Simulation summary

Zr₄AlC₂S [P-6m2, No. 187] / r2SCAN meta-GGA / reflectance (450 nm) 43 % / reflectance (550 nm) 42 % / reflectance (633 nm) 45 % / reflectance (650 nm) 46 %
La₃ZnGe₃ [Imm2, No. 44] / r2SCAN meta-GGA / formation energy -0.85 eV/atom
BaZrSeS2 [P4/mmm] / r²SCAN+rVV10 / electrons per atom (filled shells, Ba 5p) 6.0 / band centre from the valence band top (filled shells, Ba 5p) -13.13 eV / electrons per atom (filled shells, Zr 4d) 2.7 / electrons per atom (filled shells, Se 4p) 4.9 / band centre from the valence band top (filled shells, Se 4p) -2.30 eV / electrons per atom (filled shells, S 3p) 4.9
Fe₂NiSi₃ [Cmmm, No. 65] / r2SCAN meta-GGA / volume 10.6 Å³/atom
K4Pd(PO4)2 [P-1] / r²SCAN+rVV10 / volume 16.0 Å³/atom
rutile SnO₂ [P4₂/mnm, No. 136], aluminum dopant on a tin site / HSE06 hybrid DFT (remark: shallow levels aren't counted) / highest stable charge 1 e / lowest stable charge -1 e
C₁₂H₆MnN₂O₄ [C2/c, No. 15] / r²SCAN+rVV10 / shear modulus 9.7 GPa / Young's modulus 25.3 GPa / Poisson ratio 0.30 / density 1.70 g/cm³ / hydrostatic bulk modulus 9.6 GPa / universal anisotropy index 11
C₃₀H₃₈S₁₂ [P-1, No. 2] / r²SCAN+rVV10 / energy above hull 130 meV/atom / cohesive energy 4.49 eV/atom / density 1.55 g/cm³
WOBr4 [I4], Nb on W's site / r²SCAN+rVV10 with HSE06 band edges (remark: further charges may be stable) / transition level above valence band (0/-1) 0.92 eV / transition level below conduction band (0/-1) 0.89 eV
F-43m ZnSe(110) on R-3m RbHoO2(10-11) / r²SCAN+rVV10 / work of separation 0.764 J/m² / shortest distance across 1.87 Å / interface dipole 2.85 eV
Na₃LiNp₂Te₆ [C2/m, No. 12] / r²SCAN+rVV10 / field gradient Vzz (Li) 0.01 ×10²¹ V/m²
I4/mmm ZrH₂(101)/C2/m GaTe(20-1) / r²SCAN+rVV10 with HSE06 band edges (remark: this method failed a lab check: a barrier's change between two metals on one substrate) / electron barrier 0.414 eV / hole barrier 1.24 eV
K₃AuSe₂ [R-3c, No. 167], electron carriers / HSE06 with spin–orbit coupling / Seebeck coefficient at 900 K (doping 1e+18 per cm³) -552 μV/K / Seebeck coefficient at 900 K (doping 1e+19 per cm³) -355 μV/K / Seebeck coefficient at 900 K (doping 1e+20 per cm³) -170 μV/K
Pb₃SnS₄ [C2/m, No. 12], -0.75% (001) biaxial strain / r2SCAN meta-GGA / longest distance from Pb to its first shell of neighbours 3.011 Å / strain normal to the (001) plane 0.549 %
Zn₂SnSiN₄ [Pmn2₁, No. 31], carbon dopant on a nitrogen site, at (0.22, 0.82, 0.89) on the 4b Wyckoff position / r²SCAN with HSE06 band edges / unpaired electrons (charge 0) 1 / unpaired electrons (charge -1) 0.00
La₂MnFe₂ [C2/m, No. 12] / r2SCAN meta-GGA / states at the Fermi level per eV per atom of its element (La 5d) 0.72 / states at the Fermi level per eV per atom of its element (La 4f) 0.087 / states at the Fermi level per eV per atom of its element (Mn 3d) 0.31 / states at the Fermi level per eV per atom of its element (Fe 3d) 0.75
MgZn₃Te₄ [R3m, No. 160] / PET-MAD-S 1.6 (machine-learned potential) (remark: without LO-TO splitting) / highest zone-center phonon frequency 291 cm-1
BaScS₂F [P4/mmm, No. 123], p-type transport / HSE06 with spin–orbit coupling / highest power factor over relaxation time (with a coefficient of at least 100 microvolt per K, 300 K) 4.6 ×10¹⁰ W/(m K² s) / highest power factor over relaxation time (with a coefficient of at least 100 microvolt per K, 600 K) 15 ×10¹⁰ W/(m K² s)
TlSc₃(BO₃)₄ [R32, No. 155] / r2SCAN meta-GGA / r2SCAN gap without the coupling 1.69 eV
La₂Cu₄AuGa₃ [P-4m2, No. 115] / r2SCAN meta-GGA / permittivity at 633 nm (ε1) -9.3 / permittivity at 633 nm (ε2) 15
La₄SbSeS₂ [P2/m, No. 10] / r²SCAN+rVV10 / electrons per atom (filled shells, La 5d) 2.1 / electrons per atom (filled shells, La 4f) 0.2 / band centre from the Fermi level (filled shells, La 4f) -2.24 eV / electrons per atom (filled shells, Sb 5s) 1.4 / band centre from the Fermi level (filled shells, Sb 5s) -9.25 eV / electrons per atom (filled shells, Sb 5p) 3.7
β-Ga₂O₃, complex formed by an iron dopant on a gallium site and a chlorine dopant on an oxygen site / r2SCAN meta-GGA / transition level above valence band (+1/0) 2.46 eV
MgZn2N2 [P-3m1], interstitial H, in the growth that favours it most / r²SCAN with HSE06 band edges / formation energy with Fermi level at valence band top (charge +1) -0.17 eV / formation energy with Fermi level at valence band top (charge 0) 1.28 eV
NaAgMnI₄ [I-4, No. 82] / r²SCAN+U+rVV10 shifted to the HSE06 gap / onset of direct absorption at 1 per μm 3.78 eV / calculated onset above band gap 0.07 eV / onset of direct absorption at 10 per μm 4.49 eV / direct absorption at 589 nm 0.00 per μm / efficiency of an ideal solar cell 0.5 μm thick by direct absorption 0.3 %